Calculated properties

Calculations on Br₆CrU (space group C2/m) with r2SCAN+U+rVV10 yield a density of 5.06 g/cm³ and a formation energy with spin-orbit coupling of -1.335 eV/atom.
With r2SCAN+rVV10, we obtain for Au₃Bi₄Lu₃ (space group I-43d) a density of 13.15 g/cm³ and a cohesive energy of 4.15 eV/atom.
Calculations on AuKSn (space group C2/m) with DFT-r2SCAN yield a density of 6.46 g/cm³, an energy above competing phases of 20 meV/atom, a cohesive energy of 2.87 eV/atom and a states at Fermi level of 0.35 per eV per atom.
Calculations on GaSn2Sb (space group Pmm2) with r2SCAN+rVV10 yield a density of 5.62 g/cm³, an energy above competing phases of 41 meV/atom, a cohesive energy of 3.25 eV/atom and a states at Fermi level of 0.01 per eV per atom.
With DFT-PBEsol, we obtain for MnRhCu6 (space group Fmmm) a density of 9.357 g/cm³, a mean distance to the nearest neighbour of 2.530 Å, a lattice constant a of 5.105 Å, a lattice constant b of 7.208 Å, a lattice constant c of 10.40 Å and a mean distance from the Cu site to its 12 nearest neighbours of 2.562 Å.
With DFT-r2SCAN, we obtain for GaO₈P₂RbSr (space group C222) a density of 3.04 g/cm³, an energy above competing phases of 87 meV/atom and a cohesive energy of 5.24 eV/atom.
Calculations on Cd₁₁Na₃ (space group Immm) with r2SCAN+rVV10 yield a density of 6.44 g/cm³, an energy above competing phases of 45 meV/atom, a cohesive energy of 1.34 eV/atom and a states at Fermi level of 0.34 per eV per atom.
With r2SCAN+U, we obtain for Ni₃O₁₄Y₄Zr (space group R-3m) a density of 5.65 g/cm³ and an energy above competing phases of 72 meV/atom.